First-principles data

formula	symmetry	measured	theory	result
Sc4In2N	I4/mmm, tetragonal	-	r²SCAN+rVV10	shear modulus 28 GPa; Young's modulus E 77 GPa
K2NaMoO3F3	R3, rhombohedral	-	r²SCAN+rVV10	shear modulus 29 GPa; Young's modulus E 74 GPa
V5Ru4Pt	P4/mmm	-	r2SCAN	shear modulus 91.2 GPa; Young's modulus E 241 GPa; transverse contraction ratio 0.32; density ρ 10.3 g/cm^3; bulk modulus under hydrostatic loading 224 GPa; elastic anisotropy (universal index) 0.16
LaCuSiN	P4/nmm, tetragonal	-	r2SCAN	shear modulus 74.5 GPa; Young's modulus E 188 GPa; transverse contraction ratio 0.26; density ρ 6.43 g/cm^3; bulk modulus under hydrostatic loading 129 GPa; elastic anisotropy (universal index) 0.14
Ba4Mg3Ag2	C2/m, monoclinic	-	r2SCAN	shear modulus 7.6 GPa; Young's modulus E 19.6 GPa; transverse contraction ratio 0.30; density ρ 4.08 g/cm^3; bulk modulus under hydrostatic loading 15.6 GPa; elastic anisotropy (universal index) 2.0
MgPd3O6	Cmmm	-	r2SCAN	shear modulus 68.8 GPa; Young's modulus E 185 GPa; transverse contraction ratio 0.34; density ρ 6.66 g/cm^3; bulk modulus under hydrostatic loading 194 GPa; elastic anisotropy (universal index) 1.8
hexagonal Gd(OH)3	-	density 5.56 g/cm³	r2SCAN	shear modulus 31.3 GPa; Young's modulus E 83.0 GPa; transverse contraction ratio 0.32; density ρ 5.51 g/cm^3; bulk modulus under hydrostatic loading 76.4 GPa; elastic anisotropy (universal index) 0.33
Na7SrMgPd	P4mm, tetragonal	-	r2SCAN	shear modulus 6 GPa; Young's modulus E 16 GPa